DFT results

intermetallic NpGa₄ in Imma, orthorhombic by r²SCAN → E above hull 6 meV atom⁻¹, crystal binding energy relative to isolated atoms 3.53 eV/atom, DOS at EF 0.28 per eV per atom, unrenormalized Sommerfeld coefficient γ0 3.25 mJ/(mol K²), crystal density 9.05 g/cm3, formation energy with SOC -0.361 eV/atom
Ca2Ir3ZnGa4 in P-4m2 by r²SCAN → E above hull 46 meV atom⁻¹, crystal binding energy relative to isolated atoms 4.42 eV/atom, DOS at EF 0.46 per eV per atom, unrenormalized Sommerfeld coefficient γ0 10.8 mJ/(mol K²), crystal density 9.15 g/cm3, formation energy with SOC -0.568 eV/atom
intermetallic Sc₂HfAl₆ in P6/mmm, hexagonal by r²SCAN → E above hull 53 meV atom⁻¹, crystal binding energy relative to isolated atoms 4.47 eV/atom, DOS at EF 0.30 per eV per atom, unrenormalized Sommerfeld coefficient γ0 6.39 mJ/(mol K²), crystal density 4.44 g/cm3, formation energy with SOC -0.470 eV/atom
Pd₂Ni₂TiZr₂As₄ in Pm, monoclinic by r²SCAN → E above hull 31 meV atom⁻¹, crystal binding energy relative to isolated atoms 4.94 eV/atom, DOS at EF 0.17 per eV per atom, unrenormalized Sommerfeld coefficient γ0 4.3 mJ/(mol K²), crystal density 7.76 g/cm3